Bi₃S₃O₂ (I4/mmm, #139) | r²SCAN+D3(BJ) | volume of the unit cell 656.6 Å³ | number of formula units Z 4
Zn₄S₃O (P4̄3m, #215) | LDA | volume of the unit cell 133.4 Å³ | number of atoms in the cell 8
Zr₂Ga (I4/mcm, #140) | PBEsol | volume of the unit cell 236.5 Å³ | number of formula units Z 4
Be(OH)F (Ima2, #46) | r²SCAN | volume of the unit cell 153.4 Å³ | number of formula units Z 4